| crystal | symmetry | system | functional | remark | result |
|---|---|---|---|---|---|
| monolayer PtTe2 on TiN(100) | - | - | r2SCAN+rVV10 with HSE06 band edges | this method failed a lab check: a barrier's change between two contacts, against spectra | electron barrier height 0.466 eV; hole barrier height 0.185 eV |
| monoclinic Co<sub>2</sub>NpBr<sub>8</sub> | C2/m, No. 12 | - | r2SCAN+U+rVV10 | - | volume 31.3 Å³/atom |
| orthorhombic Ge<sub>5</sub>STe<sub>4</sub> | Imm2, No. 44 | - | MACE-MPA-0 (machine-learned potential) | - | enthalpy of formation -0.11 eV/atom |
| tetragonal YbTaRu<sub>2</sub> | P4/mmm, No. 123 | - | r2SCAN | - | CIE L* 78; CIELAB red-green coordinate a* 1; yellowness (b*) 3; colour coordinate C* (CIELAB) 3 |
| orthorhombic Nd<sub>2</sub>Ru<sub>3</sub>Ge<sub>5</sub> | Ibam, No. 72 | - | r2SCAN | - | density of states at the Fermi level 0.16 per eV per atom |
| trigonal Rb<sub>3</sub>LiPu<sub>2</sub>O<sub>9</sub> | P-3m1, No. 164 | - | r2SCAN+U | - | volume 15.4 Å³/atom |
| monoclinic Mg<sub>16</sub>Al<sub>13</sub> | Cm, No. 8 | - | r2SCAN | - | ρ × λ (worst axis) 21.5 ×10⁻¹⁶ Ω m² |
| SiC(111)B [F-43m] on a hexagonal AlN(0001)A substrate | - | - | r2SCAN+rVV10 | - | ideal work of separation 7.05 J m⁻²; closest atomic contact across the interface 1.91 angstrom; interfacial dipole 0.571 eV |
| tetragonal Ru<sub>4</sub>Ni<sub>2</sub>Al<sub>5</sub>Ga | I4/mmm, No. 139 | - | PET-OMat-S (machine-learned potential) | - | enthalpy of formation -0.61 eV/atom |
| monoclinic Y<sub>4</sub>Mg<sub>3</sub>Fe<sub>2</sub> | P2/m, No. 10 | - | r2SCAN | - | ρ × λ (worst axis) 27.8 ×10⁻¹⁶ Ω m²; charge-current spin polarization P<sub>j</sub> 36 % |
| hexagonal LaCdGa | P6<sub>3</sub>/mmc, No. 194 | - | r2SCAN | - | density ρ 6.921 g/cm3; mean nearest-neighbor separation 2.943 angstrom; a 4.719 angstrom; unit cell dimension c 7.987 angstrom; mean bond length between the Cd site and its 3 nearest neighbours 2.725 angstrom |
| tetragonal Cd<sub>3</sub>Hg<sub>2</sub>S<sub>4</sub>Se(100) | I-4m2, No. 119 | slab thickness = 6.3 Å | r2SCAN+D3(BJ) | - | E<sub>vac</sub> − E<sub>VBM</sub> 5.62 eV |